DFT results

r²SCAN gives HfPdAu<sub>4</sub> (space group C2/m) an unscreened Drude plasma energy of 3.87 eV, a smallest eigenvalue of the unscreened plasma frequency tensor of 3.63 eV, a solar absorptivity of the opaque material of 44 %, a daylight transmission at 10 nm thickness of 26 %, a width of the energy range where the principal components of Re ε differ in sign of 0.00 eV and an absorptive part ε<sub>2</sub> of the interband dielectric function averaged from 800 to 2500 nm of 37.

r²SCAN gives CaRu<sub>6</sub>As<sub>4</sub> (space group P-6m2) an unscreened Drude plasma energy of 3.01 eV, a smallest eigenvalue of the unscreened plasma frequency tensor of 2.54 eV, a lowest plasmon energy of 9.55 eV, a solar absorptivity of the opaque material of 45 %, a daylight transmission at 10 nm thickness of 26 % and a width of the energy range where the principal components of Re ε differ in sign of 0.00 eV.

r²SCAN predicts that HfPdAl (space group P-62m) has an unscreened Drude plasma energy of 2.94 eV, a smallest eigenvalue of the unscreened plasma frequency tensor of 0.99 eV, a lowest plasmon energy of 16.31 eV, a solar absorptivity of the opaque material of 43 %, a daylight transmission at 10 nm thickness of 17 % and a width of the energy range where the principal components of Re ε differ in sign of 0.33 eV.

r²SCAN gives PtCuAl (space group C2/m) an unscreened Drude plasma energy of 6.92 eV, a smallest eigenvalue of the unscreened plasma frequency tensor of 6.44 eV, a lowest plasmon energy of 18.92 eV, a plasmonic quality factor −ε<sub>1</sub>/ε<sub>2</sub> at 633 nm of 0.88, a solar absorptivity of the opaque material of 31 % and a daylight transmission at 10 nm thickness of 39 %.

r²SCAN gives Sc<sub>3</sub>CuIn<sub>3</sub>Si<sub>2</sub> (space group P-62m) an unscreened Drude plasma energy of 3.42 eV, a smallest eigenvalue of the unscreened plasma frequency tensor of 2.93 eV, a lowest plasmon energy of 14.05 eV, a solar absorptivity of the opaque material of 45 %, a daylight transmission at 10 nm thickness of 21 % and a width of the energy range where the principal components of Re ε differ in sign of 0.00 eV.

r²SCAN gives BaSrHg4 (space group P6/mmm) an unscreened Drude plasma energy of 3.88 eV, a smallest eigenvalue of the unscreened plasma frequency tensor of 3.33 eV, a lowest plasmon energy of 6.82 eV, a plasmonic quality factor −ε<sub>1</sub>/ε<sub>2</sub> at 633 nm of 0.56, a solar absorptivity of the opaque material of 41 % and a daylight transmission at 10 nm thickness of 39 %.

r²SCAN gives Sr<sub>2</sub>YPd<sub>4</sub>Ga<sub>3</sub> (space group P-4m2) an unscreened Drude plasma energy of 3.59 eV, a smallest eigenvalue of the unscreened plasma frequency tensor of 2.27 eV, a lowest plasmon energy of 12.02 eV, a plasmonic quality factor −ε<sub>1</sub>/ε<sub>2</sub> at 633 nm of 0.68, a solar absorptivity of the opaque material of 39 % and a daylight transmission at 10 nm thickness of 37 %.